Mg3Rh2Ga4 [C2/m] by DFT (r2SCAN) -> states at the Fermi level 0.35 per eV per atom
V0.5Ti0.5O2 [Pmma], random alloy by r²SCAN+U (remark: The cell didn't keep the structure that is given, since the atoms of one kind of site moved 0.16 Å together, so its values are those of a distorted form) -> mixing energy 11.4 meV/atom, interaction parameter 0.137 eV per shared site, net spin moment 0.17 μB/atom, density 4.43 g/cm³, volume above Vegard's law 0.1 %
Ba2MoF7 [P1] by r²SCAN+U -> log moment slope with log volume 0.02, hydrostatic bulk modulus 53.9 GPa
NaLiHgO2 [Cccm] by DFT (r2SCAN) -> energy of formation -1.3 eV per atom
CuMn3Cr8S16 [R3m] by hybrid DFT (HSE06) -> calculated band gap 0.0 eV
Sc4GeTe4 [C2/m], Sb(Te) defect (4-fold site), sublattice concentration 1/24 by DFT-PBEsol -> substitution energy 1.6 eV
SrZnSi [P63/mmc] by r²SCAN + spin-orbit coupling (remark: The undoped crystal's own electrons and holes change the coefficient by 10 μV/K or more up to 10²⁰ per cm³ at 300 K, up to 10²⁰ at 600 K and up to 10²¹ at 900 K, and the second set's often at heavier doping and lower temperature too. Those values, of which some even have their sign reversed, hang on the overlap, and on giving electrons and holes the same relaxation time. r2SCAN can close a real gap. HSE06 gives these bands no gap) -> undoped Seebeck coefficient (600 K) -11 μV/K
Co69Hf17Fe14 glass by DFT (r2SCAN) (remark: a learned potential made the glass) -> density 10.300 g/cm³, mean coordination 12.535, mean bond length 2.629 Å, formation energy -0.050 eV/atom
Ca2RuIrO6 [C2/m] by DFT (r2SCAN) -> quadrupole coupling size (Ru) 125 MHz, highest NQR line (Ru) 37.2 MHz
amorphous Hf88Ba12 oxynitride with 41% N by r²SCAN+rVV10 (remark: a learned potential made the glass; this method failed its lab check; its conductivities tend to be low) -> Allen-Feldman thermal conductivity at 300 K 0.705 W/(m K), thermal diffusivity at 300 K 0.308 mm²/s
Rb2O2 [Immm], hole carriers by HSE06 + spin-orbit coupling -> Seebeck coefficient at 900 K (doping 1e+18 per cm³) 786 μV/K, Seebeck coefficient at 900 K (doping 1e+19 per cm³) 587 μV/K, Seebeck coefficient at 900 K (doping 1e+20 per cm³) 390 μV/K, Seebeck coefficient at 900 K (doping 1e+21 per cm³) 203 μV/K
Ru3IrO8 [Immm] by DFT (r2SCAN) -> mean linear thermal expansion (100 K) 1.0 ppm/K, mean linear thermal expansion (200 K) 3.0 ppm/K, mean linear thermal expansion (300 K) 4.5 ppm/K, mean linear thermal expansion (400 K) 5.3 ppm/K, mean linear thermal expansion (500 K) 5.8 ppm/K, mean linear thermal expansion (700 K) 6.3 ppm/K
adamite (Zn2(AsO4)(OH)) by DFT (r2SCAN) -> rms displacement along one axis at 298 K (Zn) 0.098 Å, rms displacement along one axis at 298 K (H) 0.170 Å, rms displacement along one axis at 298 K (As) 0.073 Å, rms displacement along one axis at 298 K (O) 0.104 Å
SrGa3Al4 [P4/mmm] by DFT (r2SCAN) -> bulk modulus 65 GPa
FePd6Te [P4/mmm] by DFT (r2SCAN) -> states at the Fermi level 0.82 per eV per atom
Hf2AlC [R-3m] by DFT (r2SCAN) -> unscreened plasma energy of free electrons 4.28 eV, least unscreened plasma energy over polarisations 2.31 eV, lowest plasmon 17.77 eV, sunlight absorbed by an opaque piece 48 %, daylight through a 10 nm film 25 %, width of hyperbolic range 0.00 eV
wurtzite-derived Mg2PN3, conduction-band electrons by r²SCAN + spin-orbit coupling -> Seebeck coefficient at 600 K (doping 1e+18 per cm³) -478 μV/K, Seebeck coefficient at 600 K (doping 1e+19 per cm³) -285 μV/K, Seebeck coefficient at 600 K (doping 1e+20 per cm³) -140 μV/K, Seebeck coefficient at 600 K (doping 1e+21 per cm³) -89 μV/K
CrTa2Se6 [C2/m], (20-1) slab, 3 Se termination above CrTa2 by r²SCAN+rVV10 -> cleavage energy 21.4 meV/Å², tensile surface stress averaged over directions 0.0 N/m
Ra2CeAg5S6 [C2/m] by DFT (r2SCAN) -> sizes of spin moments (with spin-orbit coupling, Ce) 1.00 μB
ScNi2RuB [P4/mmm] by DFT (r2SCAN) -> states at the Fermi level 0.11 per eV per atom
Ti4InSn [P-6m2] by vdW-DF3-opt1 -> energy of formation -0.3 eV per atom
VHCl4 [C2/c] by r²SCAN+U+rVV10 -> nearest neighbours (H–Cl) 1.56 Å, nearest neighbours (V–Cl) 2.36 Å
BaPd2In3 [Cmcm] by DFT (r2SCAN) -> field gradient Vzz (Ba) -9.20 ×10²¹ V/m², field gradient's asymmetry (Ba) 0.29, quadrupole coupling size (Ba) 52.5 MHz, highest NQR line (Ba) 26.6 MHz, field gradient Vzz (Pd) -4.10 ×10²¹ V/m², field gradient's asymmetry (Pd) 0.48
ZrRuIn5 [P4/mmm] by DFT (r2SCAN) -> unscreened plasma energy of free electrons 4.60 eV, least unscreened plasma energy over polarisations 4.32 eV, lowest plasmon 12.99 eV, sunlight absorbed by an opaque piece 46 %, daylight through a 10 nm film 26 %, width of hyperbolic range 0.00 eV